Simulation summary

1. ordered Si0.5Sn0.5 in No. 8: GFN1-xTB (tight binding) cell volume 321.2 Å³, number of atoms in the cell 12
2. pyrochlore Y2Hf2O7 in Fd-3m: r2SCAN cell volume 1144 Å³, number of atoms in the cell 88